Computed values

ordered Hf0.25Zr0.75Nb2 (R3m, rhombohedral) was studied in r2SCAN meta-GGA, where its G equals 25.8 GPa, its Young's modulus equals 73.1 GPa, its transverse contraction ratio equals 0.42, its crystallographic density Dx equals 8.24 g/cm³, its bulk modulus of elasticity equals 143 GPa and its universal elastic anisotropy index equals 0.02.
ZrTa3Fe7Co (P3m1, trigonal) was studied in DFT (PBEsol), where its G equals 105 GPa and its Young's modulus equals 272 GPa.
Within r2SCAN meta-GGA, Li3Au3Sn2 (P-4m2, tetragonal) is found to have a G of 17 GPa and a Young's modulus of 48 GPa.
Within r2SCAN meta-GGA, ordered MgGa0.8Al0.2 (P4/mmm, tetragonal) is found to have a G of 30.5 GPa, a Young's modulus of 77.6 GPa, a transverse contraction ratio of 0.27, a crystallographic density Dx of 3.84 g/cm³, a bulk modulus of elasticity of 56.4 GPa and a universal elastic anisotropy index of 0.11.
Within r2SCAN+rVV10, CuC4ONH7Cl (C2/m, monoclinic) is found to have a G of 4.2 GPa, a Young's modulus of 11.4 GPa, a transverse contraction ratio of 0.37, a crystallographic density Dx of 2.03 g/cm³, a bulk modulus of elasticity of 13.9 GPa and a universal elastic anisotropy index of 8.0.
Within r2SCAN meta-GGA, LiSr4B3N6 (Im-3m, cubic) is found to have a G of 42.8 GPa, a Young's modulus of 109 GPa, a transverse contraction ratio of 0.27, a crystallographic density Dx of 3.81 g/cm³, a bulk modulus of elasticity of 79.4 GPa and a universal elastic anisotropy index of 0.00. Experiment gives it a density of 3.797 g/cm³ (cubic, X-ray density).
Within r2SCAN+rVV10, In2SnSe (R3m) is found to have a G of 11 GPa and a Young's modulus of 30 GPa.
La6InSn (P4/mmm, tetragonal) was studied in r2SCAN meta-GGA, where its G equals 24.3 GPa, its Young's modulus equals 60.4 GPa, its transverse contraction ratio equals 0.24, its crystallographic density Dx equals 6.81 g/cm³, its bulk modulus of elasticity equals 39.0 GPa and its universal elastic anisotropy index equals 0.28.
Within r2SCAN meta-GGA, RhV3O9 (C2/c, monoclinic) is found to have a G of 27.9 GPa, a Young's modulus of 69.5 GPa, a transverse contraction ratio of 0.25, a crystallographic density Dx of 3.39 g/cm³, a bulk modulus of elasticity of 43.4 GPa and a universal elastic anisotropy index of 0.79.
Within r2SCAN meta-GGA, Mg7Sn (P-6m2) is found to have a G of 17.1 GPa and a Young's modulus of 45.3 GPa.
Within r2SCAN meta-GGA, MgCrIr4Ga2 (P4/mmm, tetragonal) is found to have a G of 123 GPa, a Young's modulus of 313 GPa, a transverse contraction ratio of 0.27, a crystallographic density Dx of 14.7 g/cm³, a bulk modulus of elasticity of 230 GPa and a universal elastic anisotropy index of 0.24.
LiZnF3 (R3c, rhombohedral) was studied in r2SCAN meta-GGA, where its G equals 38.2 GPa, its Young's modulus equals 99.0 GPa, its transverse contraction ratio equals 0.30, its crystallographic density Dx equals 4.21 g/cm³, its bulk modulus of elasticity equals 81.0 GPa and its universal elastic anisotropy index equals 0.01.
purple plague (AuAl2) was studied in r2SCAN meta-GGA, where its G equals 42.6 GPa, its Young's modulus equals 114 GPa, its transverse contraction ratio equals 0.34, its crystallographic density Dx equals 7.68 g/cm³, its bulk modulus of elasticity equals 119 GPa and its universal elastic anisotropy index equals 0.33. In experiments on it, the density is 7.5 g/cm³ (C1).
HfZrNiIr (F-43m) was studied in r2SCAN meta-GGA, where its G equals 36.6 GPa, its Young's modulus equals 103 GPa, its transverse contraction ratio equals 0.40, its crystallographic density Dx equals 12.8 g/cm³, its bulk modulus of elasticity equals 176 GPa and its universal elastic anisotropy index equals 1.2.
Within r2SCAN meta-GGA, LaPr4Ga (P4/mmm, tetragonal) is found to have a G of 21 GPa and a Young's modulus of 53 GPa.
Within r2SCAN+U, NiMnV4O12 (C2, monoclinic) is found to have a G of 32.1 GPa, a Young's modulus of 82.1 GPa, a transverse contraction ratio of 0.28, a crystallographic density Dx of 3.47 g/cm³, a bulk modulus of elasticity of 61.6 GPa and a universal elastic anisotropy index of 0.32.
HfV3Ga2N2 (P3m1) was studied in r2SCAN meta-GGA, where its G equals 107 GPa, its Young's modulus equals 262 GPa, its transverse contraction ratio equals 0.22, its crystallographic density Dx equals 8.18 g/cm³, its bulk modulus of elasticity equals 157 GPa and its universal elastic anisotropy index equals 0.23.
La2PdCuGe4 (Amm2, orthorhombic) was studied in r2SCAN meta-GGA, where its G equals 44.4 GPa, its Young's modulus equals 115 GPa, its transverse contraction ratio equals 0.29, its crystallographic density Dx equals 7.42 g/cm³, its bulk modulus of elasticity equals 91.3 GPa and its universal elastic anisotropy index equals 0.26.
Within DFT-LDA, orthorhombic MnAl6 is found to have a G of 74 GPa and a Young's modulus of 183 GPa.
Within r2SCAN meta-GGA, CeFe2GeC (Cmcm) is found to have a G of 75 GPa and a Young's modulus of 188 GPa.
NaCa3RuO6 (R-3c, rhombohedral) was studied in r2SCAN meta-GGA, where its G equals 63 GPa and its Young's modulus equals 159 GPa.
Cu3Au-type Ag3Au was studied in r2SCAN+rVV10, where its G equals 33 GPa and its Young's modulus equals 91 GPa.
Bi5As11O23 (P1, triclinic) was studied in r2SCAN+rVV10, where its G equals 20 GPa and its Young's modulus equals 49 GPa.
Within DFT (PBEsol), NiGaSn (F-43m, cubic) is found to have a G of 45 GPa and a Young's modulus of 117 GPa.
Within r2SCAN meta-GGA, TiSnF6 (Fm-3m, cubic) is found to have a G of 14.9 GPa, a Young's modulus of 41.0 GPa, a transverse contraction ratio of 0.38, a crystallographic density Dx of 3.01 g/cm³, a bulk modulus of elasticity of 55.9 GPa and a universal elastic anisotropy index of 15.
Li2AgF6 (P21/c, monoclinic) was studied in r2SCAN meta-GGA, where its G equals 14 GPa and its Young's modulus equals 37 GPa.
NF3 (P-1) was studied in r2SCAN+rVV10, where its G equals 5 GPa and its Young's modulus equals 13 GPa.
Within r2SCAN meta-GGA, LaSc2Al3 (P4/mmm, tetragonal) is found to have a G of 39.3 GPa, a Young's modulus of 98.9 GPa, a transverse contraction ratio of 0.26, a crystallographic density Dx of 3.93 g/cm³, a bulk modulus of elasticity of 67.9 GPa and a universal elastic anisotropy index of 4.1.
LiSmP4O12 (C2/c, monoclinic) was studied in r2SCAN meta-GGA, where its G equals 37.3 GPa, its Young's modulus equals 92.7 GPa, its transverse contraction ratio equals 0.24, its crystallographic density Dx equals 3.48 g/cm³, its bulk modulus of elasticity equals 58.6 GPa and its universal elastic anisotropy index equals 0.55.
C2H10MgN8O4 (P21/c, monoclinic) was studied in r2SCAN+rVV10, where its G equals 11.5 GPa, its Young's modulus equals 30.6 GPa, its transverse contraction ratio equals 0.33, its crystallographic density Dx equals 1.77 g/cm³, its bulk modulus of elasticity equals 22.5 GPa and its universal elastic anisotropy index equals 5.9.
Rb3SeF7 (P4/mbm) was studied in r2SCAN meta-GGA, where its G equals 12.1 GPa, its Young's modulus equals 31.7 GPa, its transverse contraction ratio equals 0.31, its crystallographic density Dx equals 3.89 g/cm³, its bulk modulus of elasticity equals 27.7 GPa and its universal elastic anisotropy index equals 2.7.
Within r2SCAN meta-GGA, ScZr4B6C2 (R-3m, rhombohedral) is found to have a G of 204 GPa and a Young's modulus of 470 GPa.